1. AgZnGaSe3 (Cm), (010) surface, 6.0 Å film: N12-SX calculated smallest direct gap 2.508 eV
2. NbPdTe2 (P21/c): r2SCAN+rVV10 states at the Fermi level per eV per atom of its element (Pd 4d) 0.18, states at the Fermi level per eV per atom of its element (Nb 4d) 0.84, states at the Fermi level per eV per atom of its element (Te 5s) 0.006, states at the Fermi level per eV per atom of its element (Te 5p) 0.16
3. CoPt5Zn4 (P4/mmm), +0.5% biaxial strain in the (001) plane: r²SCAN lattice constant a 2.833 Å, lattice constant c 17.51 Å, density 15.31 g/cm³, mean distance to the nearest neighbour 2.657 Å, shortest distance from Pt to its first shell of neighbours 2.641 Å, longest distance from Pt to its first shell of neighbours 2.833 Å
4. AlZn3 (R-3m), -3% biaxial strain in the (0001) plane: GGA-PBEsol lowest optical phonon at the zone centre (negative if imaginary) 101.1 cm⁻¹
5. CsMgH3 (R-3m), interstitial Cu: r2SCAN with HSE06 band edges zero phonon line (electron capture at charge +3) 3.13 eV, relaxation energy (electron capture at charge +3) 1.63 eV, mean phonon energy (electron capture at charge +3) 75 meV, classical barrier to nonradiative capture (electron capture at charge +3) 0.35 eV, emission peak if radiative (electron capture at charge +3) 1.50 eV, emission width at 300 K (electron capture at charge +3) 0.87 eV
6. Ag3 Ga2 (P3̄m1, #164): r²SCAN volume 18 Å³ per atom
7. Ta2NbVO10 (Amm2), neutral O vacancy (site 2 of 6), 28-atom cell, from the pure elements: GGA-PBEsol formation energy 4.5 eV
8. La3 O9 Re2 (P1̄, #2): r²SCAN elastic constant (C24) -8.7 GPa, elastic constant (C25) 1.0 GPa, elastic constant (C26) -3.3 GPa, elastic constant (C34) 5.5 GPa, elastic constant (C35) 8.2 GPa, elastic constant (C36) 0.3 GPa
9. wurtzite zinc(II) oxide (P6₃mc, #186), Sn_Zn–Al_Zn pair: r²SCAN metastable transition level above valence band (+3/+2) 1.06 eV, metastable transition level above valence band (+2/+1) 0.99 eV
10. Cu2 Ga1 O4 Sc1 (P3̄m1, #164), point defect V_Ga, in the growth that favours it most: r2SCAN with HSE06 band edges formation energy with Fermi level at valence band top (charge -3) 6.58 eV
11. F3 O5 V3 (Cc, #9): r2SCAN+U Curie temperature 38 K, mean field temperature 180 K, Curie Weiss temperature 130 K, magnon bandwidth 185 meV, spin wave stiffness 35 meV Å², exchange stiffness 0.23 pJ/m
12. Cr1 O8 Pt3 (P6₃mc, #186), at 600 K: r²SCAN frequency below which heat is carried (50%) 69 cm-1, frequency below which heat is carried (90%) 181 cm-1
13. Ba2 F8 Nb1 (Cm, #8): HSE sizes of the largest moments within atomic spheres (Nb) 0.50 μB
14. F4 Mg1 Zn1 (C2/m, #12): r2SCAN+rVV10 exfoliation energy 14.0 meV/Å², exfoliation energy 38 meV/atom, exfoliation energy from a better stacking 18.7 meV/Å², layer ionisation energy 9.33 eV
15. F4̄3m GaN (110)/F4̄3m CuCl (110) interface: r2SCAN+rVV10 with HSE06 band edges valence offset (film less substrate) -1.24 eV, conduction offset (film less substrate) -0.596 eV
16. P2 Sb1 Se6 Tl1 (P2₁, #4): r2SCAN+rVV10 mean Bader basin volume (Tl) 29.8 Å³, mean Bader basin volume (Sb) 23.7 Å³, mean Bader basin volume (P) 14.9 Å³, mean Bader basin volume (Se) 31.2 Å³
17. C4H8N2S2 (C2/c), at 2 GPa: HSE06+D3 calculated smallest direct gap 5.157 eV
18. In2Se3 (Cc): r2SCAN+rVV10 mean Bader charge (In) 1.11 e, mean Bader charge (Se) -0.74 e
19. Ca4 Ce3 N8 Np1 (R3̄m, #166): r²SCAN energy above hull 1 meV/atom, cohesive energy 5.45 eV/atom, density 6.19 g/cm³, formation energy with spin-orbit coupling -1.521 eV/atom
20. Pd1 Rh1 Sc2 (P4/mmm, #123): r2SCAN-L formation energy -0.9 eV per atom
21. Na2TiVO5 (Cmc21): r2SCAN+U nearest neighbours (V–O) 1.67 Å, nearest neighbours (Ti–O) 1.80 Å, nearest neighbours (Na–O) 2.29 Å
22. Pm3̄m ScPt₃ (111) on top of P6/mmm LaZn₅ (0001): r2SCAN+rVV10 work of separation 3.86 J/m², shortest distance across 2.57 Å, contact potential 0.26 eV
23. Ga1 N5 Sc4 (Immm, #71), on the lattice of Sc4InN5: vdW-DF-C09 calculated band gap 0.4 eV
24. Cl5 F1 Fr2 Ga1 Na1 (I4mm, #107), +3.6% shear strain between [110] and [001]: r²SCAN static dielectric constant 9